First-principles data

SnF$_{4}$(001)/PrScO$_{3}$(101) / r²SCAN+rVV10 / work of separation (WoS) 1.51 J/m² / minimum interfacial distance 1.97 Å / interfacial dipole energy 2.76 eV
Ta4Co7Ag (R-3m), -3% uniaxial strain along [1-100], other dimensions held / HSE / computed VBM–CBM gap 0.00 eV